Computed values

glassy cobalt-tantalum-boron (66 at.% Co, 12 at.% Ta and 22 at.% B) was studied in r²SCAN (remark: a learned potential made the glass), where its density equals 10.1 g/cm³.
Within r²SCAN, In₄NAs₃ (Amm2) (-2.25% biaxial strain in the (001) plane, other dimensions held) is found to have a density of states within about 0.2 eV of the Fermi level of 0.118 states/eV per atom, an energy relative to the unstrained cell of 11.82 meV/atom and a mean in-plane stress, positive in tension of -3.560 GPa.